- HfZr$_3$Al$_4$ (space group Cm): PET-OMAD-S (machine-learned potential) volume of the unit cell 304.4 Å³, number of formula units Z 2, volume per atom 19.02 Å³
- Mn$_6$CuAlC$_2$ (space group P4/mmm): r2SCAN (remark: doubtful) volume of the unit cell (10 atoms) 122.9 Å³, volume per atom 12.29 Å³
- MgFeCrO4 (space group Imma): r2SCAN+U volume of the unit cell 296.8 Å³, number of atoms in the cell 28
- tetragonal SnF$_2$: PET-OMat-S (machine-learned potential) volume of the unit cell 232.8 Å³, number of formula units Z 4, volume per atom 19.40 Å³